cubic GaAgPdHf (F-43m); GGA-PBEsol; direction-averaged resistivity scaling figure of merit (ρ0λ) 15.67 10⁻¹⁶ Ω m²
rhombohedral GaNiIrBa (R3m); GGA-PBEsol; direction-averaged resistivity scaling figure of merit (ρ0λ) 32.04 10⁻¹⁶ Ω m²; (ρλ)_ab 23.98 10⁻¹⁶ Ω m²; ρ0λ along c 97.73 10⁻¹⁶ Ω m²; Voigt-Reuss-Hill Poisson ratio ν_VRH 0.373